Computed values

Task: estimate the DFT (PBEsol) result for MgNiSc (space group P-62m).
Answer: C33 95.98 GPa, C44 33.05 GPa, Voigt-Reuss-Hill Poisson ratio ν_VRH 0.410, speed of sound (longitudinal, polycrystalline) 5.040 km/s, aggregate shear-wave velocity V_S 1.970 km/s and Debye temperature from elastic wave velocities 257.8 K

Q: What does HSE06 hybrid DFT give for a SnZnSbAs(001) slab (space group Cc) (terminated by a half layer of SbAs over ZnSn, from the bulk band edges)?
A: The surface IP is 4.87 eV.